Calculated properties

tetragonal NbSr2O4 in No. 139, u: 3.1, double counting: following, bands: pbesol, kelvin: 600 / PBEsol+DMFT at 600 K with U = 3.1 eV / magnetic-ion character at the poorer band edge in DMFT, set to 0 if gapless or if a wide band determines the gap 0.00 %
orthorhombic AlCs2F5 in No. 31 / DFT (r2SCAN) / first-order pressure coefficient of the electronic gap 146 meV/GPa / calculated change in band gap per unit volumetric strain -3.60 eV / calculated dE_g^dir/d ln V -3.95 eV / bulk modulus (K) 24.7 GPa